{"compound": "CaPd4Sn2", "space_group": "No. 136", "method": "r2SCAN", "shear modulus μ [GPa]": 23, "elastic modulus (E) [GPa]": 64}
{"compound": "CsUO2(SeO3)Cl", "space_group": "No. 14", "method": "r2SCAN", "Vzz at the Se nucleus [×10²¹ V/m²]": -35.4, "EFG asymmetry parameter η at the Se site": 0.21, "Vzz at the Cl nucleus [×10²¹ V/m²]": 4.20, "EFG asymmetry parameter η at the Cl site": 0.66, "magnitude of e²qQ/h at the Cl site [MHz]": 8.30, "highest zero-field quadrupole resonance frequency of the Cl nuclei [MHz]": 4.45}
{"compound": "Ta4Mo3Ir", "space_group": "No. 47", "method": "r2SCAN", "V/N [Å³ per atom]": 16.5}
{"compound": "RbY(SeO3)Cl2", "space_group": "P-1", "method": "r2SCAN", "per cent change in a-axis length for a unit-cell volume change of 1 per cent": 0.11, "axial strain εb (%) at a volume strain of 1%": 0.17, "% change in c per 1% change in cell volume": 0.74}
{"compound": "MnSiF6", "space_group": "No. 148", "method": "r2SCAN+U", "dNN(Si–F) [Å]": 1.69, "dNN(Mn–F) [Å]": 2.12}
{"compound": "beta-Si3N4", "system": "complex of oxygen in an interstitial position and boron substituting for silicon", "method": "HSE06", "remark": "the host may rearrange around B_Si–O_i(-3); B_Si–O_i can rearrange into a lower defect", "transition level ε(-/3-) measured from the VBM [eV]": 3.06, "transition level ε(-/3-) measured down from the CBM [eV]": 2.71}
{"compound": "LaAlS3", "space_group": "No. 14", "method": "r2SCAN", "dNN(Al–S) [Å]": 2.33, "dNN(La–S) [Å]": 2.88}
{"compound": "BaMn2Ge2", "space_group": "I4/mmm", "system": "Cs substituting for Ba, 1 in 5", "method": "PBEsol", "density of states within about 0.4 eV of the Fermi energy [states/eV per atom]": 0.609, "near-EF spin polarization [%]": -38.23, "net spin magnetisation per cell [μB]": 22.07, "largest atomic spin magnetic moment [μB]": 2.334}
{"compound": "Ba2InSbTe5", "space_group": "No. 62", "method": "r2SCAN+rVV10", "barycentre of the filled part of the Sb 5s band referenced to the valence band edge Ev [eV]": -8.47, "electron occupation of the 5p subshell per antimony atom": 2.7, "electron occupation of the 5s subshell per tellurium atom": 1.8, "barycentre of the filled part of the Te 5s band referenced to the valence band edge Ev [eV]": -10.41, "electron occupation of the 5p subshell per tellurium atom": 4.8, "barycentre of the filled part of the Te 5p band referenced to the valence band edge Ev [eV]": -1.82}
{"compound": "YZrGa4", "space_group": "Immm", "method": "r2SCAN", "interband ε2 at 0.5 eV": 32, "interband ε2 at 0.75 eV": 21, "interband ε2 at 1 eV": 18, "interband ε2 at 1.25 eV": 18, "interband ε2 at 1.5 eV": 24, "interband ε2 at 2 eV": 17}
{"compound": "Ba2ZrS4", "space_group": "No. 139", "method": "GW (G₀W₀@r2SCAN)", "computed electronic band gap [eV]": 1.77}
{"compound": "Ag3In2Ga2", "space_group": "No. 12", "method": "r2SCAN", "lightness (L*)": 89, "CIELAB red-green coordinate a*": 0.00, "b* value": -1, "CIELAB chroma C*": 1}
{"compound": "CaTlBr3", "space_group": "No. 11", "system": "two-dimensional structure, 2L", "method": "r2SCAN+rVV10", "cleavage energy [J m-2]": 0.27}
{"compound": "Ga3AlP4", "space_group": "P-43m", "method": "r2SCAN", "energy above the hull (EAH) [meV per atom]": 3, "cohesion energy [eV/atom]": 3.78, "D_calc [g/cm3]": 3.67}
{"compound": "Mg7NiSi4O16", "space_group": "No. 2", "system": "temperature: 300 K", "method": "r2SCAN+U", "κL along a [W/mK]": 13, "κL along b [W/mK]": 11, "c-axis lattice thermal conductivity [W/mK]": 5.8}
{"compound": "C23H13NO2", "space_group": "No. 11", "method": "r2SCAN+rVV10", "energy above the hull (EAH) [meV per atom]": 226, "cohesion energy [eV/atom]": 5.62, "D_calc [g/cm3]": 1.47}
{"compound": "BaIn2O4", "space_group": "No. 14", "system": "chlorine substituting for oxygen, 4e (0.09, 0.69, 0.45), under optimal growth conditions for forming this defect", "method": "r2SCAN with HSE06 band edges", "remark": "further charges may be stable", "E_form at the VBM (q = 0) [eV]": 2.22}
{"compound": "C10H12ClF6N4OPPtS", "space_group": "No. 2", "method": "r2SCAN+rVV10", "Bader partial charge averaged over S sites [e]": 1.38, "Bader partial charge averaged over Cl sites [e]": -0.51, "Bader partial charge averaged over F sites [e]": -0.83}
{"compound": "BiSe2", "space_group": "No. 12", "method": "HSE06+D3", "computed direct band gap [eV]": 1.25, "bandgap calculated with spin–orbit coupling (SOC) [eV]": 0.70, "D_calc [g/cm3]": 7.91, "decomposition energy (negative if stable) [meV per atom]": -1}
{"compound": "CdZn3Se4", "space_group": "No. 115", "system": "+1.5% (110) biaxial strain", "method": "LDA", "V/N [Å³ per atom]": 23.4}
{"compound": "BaSr2Mn2Si4O14", "space_group": "No. 5", "method": "r2SCAN+U and HSE06", "frequency of the most intense IR-active phonon [cm-1]": 1016, "infrared intensity IIR of the strongest IR-active phonon [km/mol]": 1808, "IR intensity summed over all modes [km/mol]": 16765, "wavenumber of the highest-lying longitudinal polar phonon [cm-1]": 1086}
{"compound": "BaPtAs2", "space_group": "No. 63", "method": "r2SCAN", "interband ε2 at 0.5 eV": 46, "interband ε2 at 0.75 eV": 31, "interband ε2 at 1 eV": 24, "interband ε2 at 1.25 eV": 16, "interband ε2 at 1.5 eV": 13, "interband ε2 at 2 eV": 12}
{"compound": "InTeSe", "space_group": "C2/m", "method": "r2SCAN+rVV10", "layer exfoliation energy [meV/Å²]": 24.8}
{"compound": "Sc5Zr3N8", "space_group": "No. 166", "method": "r2SCAN with the coupling to phonons", "Sommerfeld constant from r2SCAN with any spin-orbit coupling correction included [mJ/(mol K²)]": 10.08}